First-principles data

Chevrel-phase PuMo6Se8 / r²SCAN / unit cell volume (hexagonal axes) 937.3 Å³ / number of formula units Z 3
Mo3Sb7 (Im-3m) / rVV10 / unit-cell volume (Z = 4) 934.4 Å³
monoclinic HfReSe3Te (Pm) / r²SCAN+rVV10 / unit-cell volume (Z = 2) 279.1 Å³ / volume per atom 23.26 Å³
cubic CrGa (P2_13) / GGA-PBEsol (remark: not the ground state; doubtful) / unit-cell volume 104.4 Å³ / number of formula units Z 4 / volume per atom 13.05 Å³
triclinic BaRhF7 (P-1) / r²SCAN / unit cell volume (18 atoms) 296.6 Å³ / volume per atom 16.48 Å³
TiTaCN (R-3m) / r²SCAN / conventional cell volume (hexagonal axes, Z = 6) 250.0 Å³
Co2Sb2TeS (P21) / GGA-PBEsol / cell volume V 222.1 Å³ / number of atoms in the cell 12
SnGe4SiN8 (R3m) / SCAN+rVV10 / unit cell volume (hexagonal axes) 425.5 Å³ / number of atoms in the cell 42
trigonal LiIn2F6 (P321) / SevenNet-l3i5 (machine-learned potential) / conventional cell volume 134.2 Å³ / number of atoms in the cell 9
tetragonal TaFeNi2 (I4/mmm) / GGA-PBEsol / conventional cell volume (8 atoms) 96.00 Å³
ZrWS2 (Pmm2) / GFN1-xTB (tight binding) (remark: doubtful: it relaxed to a cell whose proportions differ from the given one's by over 8%) / conventional cell volume (4 atoms) 73.11 Å³ / volume per atom 18.28 Å³
MgSc3Se (Cmmm) / r²SCAN / unit cell volume 498.4 Å³ / number of atoms in the cell 20
delafossite CuInO2 (R-3m) / PET-OMat-S+D3(BJ) (machine-learned potential) / cell volume (hexagonal axes) 166.9 Å³ / number of formula units Z 3
orthorhombic SrCa2Rh (Pnma) / r²SCAN / conventional cell volume 505.3 Å³ / number of formula units Z 4
monoclinic Rb2PdAsP (P2_1/m) / rev-vdW-DF2 / cell volume V (Z = 2) 296.0 Å³
rhombohedral Al2O3 (R-3) / rigid-ion Morse (force field) / unit cell volume (hexagonal axes) 258.8 Å³ / number of formula units Z 6
monoclinic Co4PdCu (Cm) / GGA-PBEsol / unit cell volume (12 atoms) 136.4 Å³
orthorhombic TaGeSi (Fdd2) / GGA-PBEsol / unit-cell volume (24 atoms) 363.5 Å³
tetragonal Nb4CrOsB4 (P4/m) / GGA-PBEsol / unit cell volume (10 atoms) 114.4 Å³ / volume per atom 11.44 Å³
orthorhombic YTa2N4 (Cmcm) / GGA-PBEsol / volume of the unit cell 321.7 Å³ / number of formula units Z 4
orthorhombic Ce5P4S (Immm) / GGA-PBEsol / cell volume (20 atoms) 461.9 Å³
tetragonal Bi2O2Te (I4/mmm) / MACE-MPA-0 (machine-learned potential) / unit cell volume 205.7 Å³ / number of formula units Z 2 / volume per atom 20.57 Å³
Ge3SeTe2 (I4/mmm) / WC / unit-cell volume 292.4 Å³ / number of atoms in the cell 12 / volume per atom 24.36 Å³
TlTaF6 (Fm-3m) / HSE / unit cell volume (Z = 4) 870.4 Å³